Simulation summary

Within PET-OMAD-S (machine-learned potential), Al3Ru2Ni (P-3m1, trigonal) is found to have a transverse wave speed cT in a polycrystalline solid of 3.839 km/s and a Debye temperature ΘD from the average sound velocity of 545.5 K.
Within DFT (PBEsol), InGaN2 (R-3m) (+3% uniaxial strain along [0001]) is found to have a transverse wave speed cT in a polycrystalline solid of 3.295 km/s and a Debye temperature ΘD from the average sound velocity of 490.4 K.
Within PET-OMAD-S (machine-learned potential), B2AsN (P-4m2, tetragonal) is found to have a transverse wave speed cT in a polycrystalline solid of 5.312 km/s and a Debye temperature ΘD from the average sound velocity of 826.0 K.
ordered Si0.5Ge0.25Sn0.25 (Fmm2, orthorhombic) (uniaxial strain ε = -0.5% along [010]) was studied in DFT (PBEsol), where its transverse wave speed cT in a polycrystalline solid equals 2.811 km/s and its Debye temperature ΘD from the average sound velocity equals 318.5 K.